At the r2SCAN+rVV10 level, C20H24CuN18O8 (#2) shows a unit cell volume of 680.2 Å³ and a number of formula units Z of 1.
At the CHGNet 0.3.0 (machine-learned potential) level, TaCoNi2 (#38) shows a unit cell volume of 195.2 Å³, a number of formula units Z of 4 and a volume per atom of 12.20 Å³.